CoGa2Al6 (P-62m) by SCAN → ΔEf -0.19 eV/atom
TiNbSb (I4/mmm) by vdW-DF3-opt1 (remark: doubtful: it includes the strain energy of another functional's geometry) → ΔEf -0.40 eV/atom
Zn2TeSe (R3m) by r2SCAN+rVV10 → ΔEf -0.65 eV/atom
CrAu2Pd (P4/mmm) by MACE-MPA-0 (machine-learned potential) → ΔEf -0.02 eV/atom
NaLi3S2 (P-4m2) by DFT-r2SCAN → ΔEf -1.43 eV/atom
La2SnN (Cccm) by r2SCAN+rVV10 → ΔEf -1.13 eV/atom
CuGeNS (R3m) by DFT-HSE06 (remark: doubtful: it includes the strain energy of another functional's geometry) → ΔEf 0.74 eV/atom
YFe3Ge2 (C2/m) by DFT-r2SCAN → ΔEf -0.38 eV/atom
C4H4AgF4N2NbO (Cmce) by r2SCAN+rVV10 → ΔEf -1.13 eV/atom
CuPO4 (I-4) by LAK (remark: doubtful: it includes the strain energy of another functional's geometry) → ΔEf -1.65 eV/atom
HfPt2S2Se4 (P3m1) by r2SCAN+D3(BJ) → ΔEf -0.87 eV/atom
CsCu3O2 (P-3m1) by DFT-HSE06 → ΔEf -0.79 eV/atom
NiIrSn4 (P4/mmm) by DFT-r2SCAN → ΔEf -0.22 eV/atom
Cu2SiS3 (Imm2) by MS0 → ΔEf -0.42 eV/atom
K3Cu2HgF9 (C2) by r2SCAN+U → ΔEf -2.32 eV/atom
Sc2ZrNi3Al3 (Amm2) by DFT-r2SCAN → ΔEf -0.66 eV/atom
Na4Br3Cl (Amm2) by DFT-r2SCAN → ΔEf -1.84 eV/atom
Pb7CdZr4Ti4O24 (Fmm2) by r2SCANh → ΔEf -2.60 eV/atom
Ra2SrCl6 (Immm) by r2SCAN+rVV10 → ΔEf -2.93 eV/atom
Li2Rh (Fm-3m) by DFT-r2SCAN → ΔEf 0.50 eV/atom
Sr2TaWO6 (Fm-3m) by r2SCAN+U → ΔEf -2.99 eV/atom
GaAlO3 (P2/m) by AM05 (remark: doubtful: it includes the strain energy of another functional's geometry) → ΔEf -2.19 eV/atom
IrCoPb2 (P4/mmm) by DFT-r2SCAN → ΔEf 0.57 eV/atom
ScRu2RhB2 (Cmmm) by PET-OMat-S (machine-learned potential) → ΔEf -0.52 eV/atom